crystal, symmetry, functional, volume of the conventional unit cell [Å³], number of atoms in the cell
Pd5PbSb, P4/mmm, PET-MAD-S 1.6 (machine-learned potential), 125.4, 7